First-principles data

WC predicts that Co4Si in I4/m (spins ferromagnetic) has a DOS within ~0.4 eV of E_F of 1.306 states/eV per atom, a spin polarization near the Fermi level of -42.61 % and a largest local magnetic moment (spin contribution) of 1.186 μ_B.